Simulation summary

Compound & Space group & Functional & Remark & Result \\
\hline
dhcp palladium & - & GFN1-xTB (tight binding) & - & unit cell volume (4 atoms) 63.51 Å³; volume per atom 15.88 Å³ \\
TaPt$_2$Al & P4/mmm, no. 123 & r²SCAN & - & volume of the unit cell (Z = 1) 60.87 Å³ \\
LiCo$_6$N$_4$ & P$\bar{6}$m2, no. 187 & MACE-MPA-0 (machine-learned potential) & doubtful: it relaxed to a cell whose proportions differ from the given one's by over 8% & volume of the conventional unit cell 92.83 Å³; number of formula units Z 1 \\
ZrSe$_2$ (zirconium(IV) selenide) & R3m, no. 160 & r2SCAN+rVV10 & - & volume of the conventional unit cell (hexagonal axes, 9 atoms) 230.1 Å³; volume per atom 25.57 Å³ \\